Computed values

rhombohedral CaLaON (R3m) by r²SCAN → B<sub>0</sub> 111 GPa
Ba2GeTe2Se2 (P21/m) by r²SCAN+rVV10 → B<sub>0</sub> 30 GPa
tetragonal Ti<sub>2</sub>Ni<sub>2</sub>In (P4/mbm) by r²SCAN → B<sub>0</sub> 151 GPa
hexagonal Rb<sub>4</sub>Cu<sub>6</sub>O<sub>5</sub> (P-62c) by r²SCAN+U → B<sub>0</sub> 28 GPa
ScPt2Ni (I4/mmm) by HSE06 (remark: doubtful) → B<sub>0</sub> 179 GPa
tetragonal ordered CoIn<sub>0.2</sub>Ga<sub>0.8</sub> (P4/mmm) by r²SCAN → B<sub>0</sub> 158 GPa
hexagonal Hf<sub>2</sub>CSe (P6<sub>3</sub>/mmc) by r²SCAN → B<sub>0</sub> 169 GPa
Ga2AsBi (I-42d) by vdW-DF3-opt2 → B<sub>0</sub> 49 GPa
rhombohedral Mn (R3c) by r²SCAN → B<sub>0</sub> 66 GPa; vs expt.: Mn (α, I-43m): bulk modulus = 120 GPa
tetragonal ScZr<sub>2</sub>Ru<sub>3</sub> (P4/mmm) by r²SCAN → B<sub>0</sub> 179 GPa
monoclinic Sr<sub>4</sub>Nb<sub>5</sub>O<sub>15</sub> (C2/m) by r²SCAN → B<sub>0</sub> 196 GPa
Cd2HgBeS4 (Pmm2) by PBEsol → B<sub>0</sub> 66 GPa
Mn2Si (I4/mmm) by r²SCAN → B<sub>0</sub> 119 GPa
tetragonal Pt<sub>2</sub>CoAl (P4/mmm) by MACE-MPA-0 (machine-learned potential) → B<sub>0</sub> 223 GPa
orthorhombic Mn<sub>2</sub>(AsO<sub>4</sub>)(OH) (Pnnm) by r²SCAN+U → B<sub>0</sub> 74 GPa
orthorhombic K<sub>4</sub>P<sub>2</sub>Se<sub>6</sub>·4H<sub>2</sub>O (Cmce) by r²SCAN → B<sub>0</sub> 20 GPa